{"compound": "rhombohedral Sr2AsBr", "space_group": "R-3m", "method": "DFT-PBEsol", "Debye temperature derived from elastic moduli [K]": 217.4}